First-principles data

LiY2Sc3Si2Te (I4/mmm) by r²SCAN (remark: the magnetic order is undecided) -> net magnetic moment 2.29 μB per formula unit
vanadium oxyhydroxide (VO(OH)) (Pc) by r2SCANh -> net magnetic moment 0.00 μB per formula unit
Zr5Sn3S (P63/mcm) by r²SCAN -> net magnetic moment 0.00 μB per formula unit
LiOsCl6 (R-3) by LC-ωPBE (remark: another spin order may be lower) -> net magnetic moment 3.00 μB per formula unit
Co3NiAl2 (Cm) by HSE06 (remark: another spin order may be lower) -> net magnetic moment 5.97 μB per formula unit
Zn3Te2S (P21) by r2SCANh -> net magnetic moment 0.00 μB per formula unit
rutile-type iron(II) fluoride by r²SCAN -> net magnetic moment 0.00 μB per formula unit
chromium(III) oxychloride (CrOCl) (Pmmn) by r2SCAN+rVV10 -> net magnetic moment 3.0 μB per formula unit
M'-type gadolinium tantalate by r²SCAN -> net magnetic moment 0.00 μB per formula unit
cadmium thioaluminate (CdAl2S4) (Pc) by r²SCAN -> net magnetic moment 0.00 μB per formula unit
MgZnV2O6 (Amm2) by TM (remark: another spin order may be lower) -> net magnetic moment 2.0 μB per formula unit
Sr3Ag8TiNb3O13 (C2) by r2SCAN+rVV10 -> net magnetic moment 0.00 μB per formula unit
EuTa7O19 (P6322) by r²SCAN (remark: the magnetic order is undecided) -> net magnetic moment 0.00 μB per formula unit
IrIn2BiO8 (Cmmm) by GGA-PBEsol (remark: other calculations of this phase find no net moment) -> net magnetic moment 1.51 μB per formula unit
Ag2HfO3 (R3c) by r²SCAN -> net magnetic moment 0.00 μB per formula unit
CaMnPH (P4/nmm) by r2SCAN+rVV10 -> net magnetic moment 0.00 μB per formula unit
LaBeSi (P63/mmc) by r²SCAN -> net magnetic moment 0.56 μB per formula unit
orthorhombic manganese phosphide by rVV10 (remark: other calculations of this phase find no net moment) -> net magnetic moment 1.37 μB per formula unit
Mn4NiBi3 (P2/m) by r²SCAN -> net magnetic moment 15.69 μB per formula unit
Mg2UMoO6 (R3) by r2SCAN+U -> net magnetic moment 4.0 μB per formula unit
CsGaSe2-mC16 by r2SCAN+rVV10 -> net magnetic moment 0.00 μB per formula unit
Sc2NiAl8 (P4/mmm) by r²SCAN -> net magnetic moment 0.00 μB per formula unit
Sc2RhO5 (C2/m) by r²SCAN (remark: the magnetic order is undecided) -> net magnetic moment 1.00 μB per formula unit
Pa2PbC (P-3m1) by r²SCAN -> net magnetic moment 0.00 μB per formula unit